{"formula": "Rb2LaPmSe4", "sg": "P2/m", "xc": "r2SCAN+rVV10", "remark": "4f levels left out", "E_hull [meV atom⁻¹]": 2, "ρ [g cm⁻³]": 4.89}
{"formula": "SrMg3SnN4", "sg": "I41/a", "xc": "r2SCAN", "mean atomic volume [A^3/atom]": 14.1}
{"formula": "Cd3Zn3S2Se4", "sg": "P3m1", "xc": "PET-MAD-S 1.6 (machine-learned potential)", "remark": "without LO-TO splitting", "top zone-centre optical mode [cm⁻¹]": 320}
{"formula": "Ac2AgPuO8", "sg": "P-1", "xc": "r2SCAN", "mean atomic volume [A^3/atom]": 15.8}
{"formula": "Na2USiO6", "sg": "P42/m", "xc": "r2SCAN", "basal-plane hole effective mass [m0]": 4.5, "effective mass of holes in the c direction [m0]": 1.7}
{"formula": "BaSnB12", "sg": "Fm-3m", "xc": "r2SCAN", "mean atoms-in-molecules (AIM) basin volume for Ba [Å^3]": 21.5, "mean atoms-in-molecules (AIM) basin volume for Sn [Å^3]": 20.3, "mean atoms-in-molecules (AIM) basin volume for B [Å^3]": 9.1}
{"formula": "C19H15NO2", "sg": "P-1", "xc": "r2SCAN+rVV10 shifted to the HSE06 gap", "static refractive index n(0)": 1.86, "electronic dielectric constant": 3.44, "index of refraction at 589 nm": 1.94, "optical anisotropy Δn in the long-wavelength limit": 0.247, "birefringence (λ = 589 nm)": 0.311, "Abbe number (νd)": 9.5}
{"formula": "C2H10N2O6P2Zn2", "sg": "P21/c", "case": "S substitutional on O, Wyckoff position 4e at (0.01, 0.67, 0.5), chemical potentials fixed by the host's decomposition products", "xc": "r2SCAN+rVV10 with HSE06 band edges", "ΔEf(q = +1) with the Fermi energy at the VBM [eV]": 1.79, "ΔEf(q = 0) with the Fermi energy at the VBM [eV]": 2.92, "ΔEf(q = -1) with the Fermi energy at the VBM [eV]": 8.81, "ΔEf(q = -2) with the Fermi energy at the VBM [eV]": 13.68}
{"formula": "CaYIrAg", "sg": "P4mm", "xc": "r2SCAN", "L*": 79, "color coordinate a*": 1, "b* coordinate in CIELAB colour space": 14, "CIELAB chroma C*": 14}
{"formula": "SrNiRu2O8", "sg": "C2/m", "xc": "r2SCAN", "Néel point [K]": 176, "magnetic ordering temperature in the mean-field approximation [K]": 345, "Weiss temperature [K]": -328, "magnon bandwidth [meV]": 161, "maximum spin-wave velocity [km s⁻¹]": 12, "slowest magnon speed [km s⁻¹]": 4.5}
{"formula": "SrCo(PO4)2", "sg": "P-1", "xc": "r2SCAN+U", "single-crystal elastic constant C11 [GPa]": 55.2, "single-crystal elastic constant C12 [GPa]": 18.1, "single-crystal elastic constant C13 [GPa]": 40.2, "single-crystal elastic constant C22 [GPa]": 70.0, "single-crystal elastic constant C23 [GPa]": 31.8, "single-crystal elastic constant C33 [GPa]": 101}
{"formula": "VMoSi3Ge", "sg": "Cm", "case": "(100)-plane biaxial strain: +3%", "xc": "PET-MAD-S 1.6 (machine-learned potential)", "mean atomic volume [A^3/atom]": 13.9}
{"formula": "ThCr2Si2-type PrNi2As2", "xc": "r2SCAN", "principal EFG component Vzz at the Ni site [×10²¹ V/m²]": 1.37, "EFG asymmetry (Ni)": 0.00, "magnitude of the Ni quadrupole coupling constant [MHz]": 5.35, "highest-frequency Ni NQR line [MHz]": 2.67, "principal EFG component Vzz at the As site [×10²¹ V/m²]": 15.2, "EFG asymmetry (As)": 0.00}
{"formula": "La3CuPbSe7", "sg": "P63", "xc": "r2SCAN", "ρ [g cm⁻³]": 6.365, "mean nearest-neighbor separation [angstrom]": 2.626, "lattice parameter along the a axis [angstrom]": 10.76, "unit-cell parameter c [angstrom]": 6.455, "mean Pb-site bond distance (CN = 4) [angstrom]": 2.632}
{"formula": "Ba3Fe2WO9(10-12) surface", "sg": "P63mc", "case": "outermost layer 2 O, subsurface Fe and, on the other side, outermost layer O, subsurface Ba", "xc": "r2SCAN+U", "mean surface energy γ [J/m2]": 1.04, "tensile surface stress averaged over both faces and all in-plane directions [N/m]": 0.9}
{"formula": "zinc-blende CdTe", "case": "Cd interstitial", "xc": "r2SCAN+rVV10 with HSE06 band edges", "remark": "further charges may be stable", "zero-phonon line (ZPL) for hole capture at q = +1 [eV]": 1.19, "relaxation energy for hole capture in charge state +1 [eV]": 0.56, "luminescence band maximum for radiative capture of a hole by the defect with charge +1 [eV]": 0.63, "luminescence band width at 300 K for capture of a hole by the defect with charge +1 [eV]": 0.40}
{"formula": "γ′-Co4N", "xc": "r2SCAN", "Bader partial charge averaged over Co sites [e]": 0.34, "Bader partial charge averaged over N sites [e]": -1.38}
{"formula": "WSi2(110) contact to ML MoSi2N4", "xc": "r2SCAN+rVV10", "ideal work of separation (unrelaxed) [J/m2]": 0.392, "height of the monolayer above the substrate surface [angstrom]": 3.51, "contact work function [eV]": 4.34, "VL shift on addition of the two-dimensional layer [eV]": -0.437}
{"formula": "Tl2MnFeCl6", "sg": "C2/m", "xc": "r2SCAN+U+rVV10", "DOS effective mass md* of the conduction band [m0]": 0.63, "conduction-band effective DOS at 300 K [per cm³]": 1.2e+19, "spacing of the two lowest conduction bands in the spin channel of the CBM [eV]": 0.57, "separation between Ec↑ and Ec↓ [eV]": 0.95, "effective mass of holes [m0]": 5.5, "mdh* [m0]": 6.2}
{"formula": "Ba2Pt3O8", "sg": "C2/m", "xc": "r2SCAN", "bulk modulus B0 [GPa]": 116}
{"formula": "HfZrSnS2Te3Se", "sg": "Cm", "xc": "rVV10", "average bond length from Zr to its 6 closest atoms [angstrom]": 2.747, "average bond length from Sn to its 6 closest atoms [angstrom]": 2.944}
{"formula": "amorphous Be0.7In0.3O1.15 on Si", "xc": "dielectric-dependent PBE0", "remark": "a learned potential made the glass; this method failed its lab check", "computed forbidden gap width of the dielectric [eV]": 4.796}
{"formula": "CuPd3O4", "sg": "Pnnm", "xc": "r2SCAN+U", "ρ [g cm⁻³]": 7.69}
{"formula": "MgPb3Sn2Se6", "sg": "C2/m", "case": "4 GPa", "xc": "HSE06", "lattice parameter along the a axis [angstrom]": 18.16, "b lattice parameter [angstrom]": 4.155, "unit-cell parameter c [angstrom]": 8.361, "ρ [g cm⁻³]": 7.362, "mean nearest-neighbor separation [angstrom]": 2.856, "mean Se-site bond distance (CN = 6) [angstrom]": 2.947}
{"formula": "amorphous Sb57Se43", "xc": "r2SCAN+rVV10", "remark": "a learned potential made the glass", "high-frequency dielectric constant ε∞": 17.3, "static dielectric constant": 39.8}
{"formula": "Ni3Cu", "sg": "Pmm2", "xc": "r2SCAN+SOC", "spin magnetization [T]": 0.55}
{"formula": "lizardite-1T (Mg3Si2O5(OH)4)", "xc": "r2SCAN+rVV10 and r2SCAN", "Fröhlich α (electrons)": 1.95, "electron polaron binding energy Ep [meV]": 182, "electron effective mass including polaronic renormalisation [m0]": 0.75, "Frohlich coupling strength for holes": 5.84, "average ħω_LO [meV]": 91}
{"formula": "K2MgV2O7", "sg": "P42/mnm", "xc": "r2SCAN", "single-crystal elastic constant C11 [GPa]": 72.0, "single-crystal elastic constant C12 [GPa]": 39.6, "single-crystal elastic constant C13 [GPa]": 21.8, "single-crystal elastic constant C33 [GPa]": 57.0, "single-crystal elastic constant C44 [GPa]": 13.1, "single-crystal elastic constant C66 [GPa]": 28.0}
{"formula": "Y3Fe2Co6Ni", "sg": "R-3m", "xc": "r2SCAN", "E_f [eV atom⁻¹]": -0.12}
{"formula": "CsAl3(Se2O5)3(SeO3)2", "sg": "P-62c", "xc": "r2SCAN", "principal EFG component Vzz at the Cs site [×10²¹ V/m²]": 5.10, "EFG asymmetry (Cs)": 0.00, "magnitude of the Cs quadrupole coupling constant [MHz]": 0.423, "highest-frequency Cs NQR line [MHz]": 0.091, "principal EFG component Vzz at the Al site [×10²¹ V/m²]": -1.51, "EFG asymmetry (Al)": 0.11}
{"formula": "RaMg2Se3", "sg": "Immm", "xc": "HSE06", "computed minimum direct band gap [eV]": 2.92, "computed band gap including spin-orbit coupling [eV]": 2.60, "computed direct gap Eg,dir with spin-orbit coupling included [eV]": 2.85}
{"formula": "bulk 2H-WS2", "case": "migration of the Ni interstitial, charge state 0", "xc": "HSE06", "migration energy barrier Em parallel to the (0 0 1) plane [eV]": 1.24}